trigonal CrBa₃Sb₂O₉ in P3̄m1, trigonal was studied in r2SCAN+U, where its unit cell volume (15 atoms) equals 206.8 Å³.
monoclinic Zr₂La₂O₇ in C2/m, monoclinic was studied in SevenNet-l3i5 (machine-learned potential), where its conventional cell volume equals 410.9 Å³ and its number of atoms in the cell equals 22.
tetragonal RhAu₃Hf₂ in P4mm, tetragonal was studied in DFT-PBEsol, where its unit-cell volume (Z = 1) equals 104.5 Å³.
monoclinic RuNF₂ in Cc, monoclinic was studied in r2SCAN+rVV10, where its volume of the conventional unit cell (16 atoms) equals 191.0 Å³.
beta-Sn in I41/amd was studied in DFT-PBE, where its unit cell volume (4 atoms) equals 113.5 Å³.
Within r2SCAN+rVV10, SiSn in Pmna is found to have a unit cell volume (8 atoms) of 210.6 Å³.
monoclinic V₁₂Ag₁₁O₃₆ in C2, monoclinic was studied in DFT-r2SCAN, where its unit cell volume (118 atoms) equals 1713 Å³ and its volume per atom equals 14.52 Å³.
Ba3LuB9O18 in P63/m was studied in DFT-r2SCAN, where its unit cell volume equals 750.2 Å³, its number of atoms in the cell equals 62 and its volume per atom equals 12.10 Å³.
Within r2SCAN+rVV10, cubic Ga₄GeTe₃ in Pm3̄m, cubic is found to have a unit cell volume (8 atoms) of 187.0 Å³.
rhombohedral GaGeTe₂ in R3m, rhombohedral was studied in r2SCAN+rVV10, where its volume of the unit cell (hexagonal axes, 24 atoms) equals 698.4 Å³.
Within DFT-HSE06, rhombohedral ScKS₂ in R3̄m, rhombohedral is found to have a unit cell volume (hexagonal axes, 12 atoms) of 276.7 Å³.
Within rSCAN, tetragonal Ag₃YP in P4mm, tetragonal is found to have a cell volume of 98.49 Å³ and a number of formula units Z of 1.
Within r2SCAN+D4, triclinic Zn₂Sc₂C₅N₁₀ in P1̄, triclinic is found to have a unit cell volume (Z = 1) of 225.5 Å³ and a volume per atom of 11.87 Å³.
HfZr3O8 in Pm-3m was studied in DFT-PBEsol, where its volume of the unit cell equals 128.9 Å³ and its number of formula units Z equals 1.
orthorhombic Sr₂BaCl₆ in Immm, orthorhombic was studied in r2SCAN+rVV10, where its unit-cell volume (18 atoms) equals 529.4 Å³ and its volume per atom equals 29.41 Å³.
K2TeOF4 in Cmcm was studied in r2SCAN+rVV10, where its unit cell volume equals 537.3 Å³ and its number of formula units Z equals 4.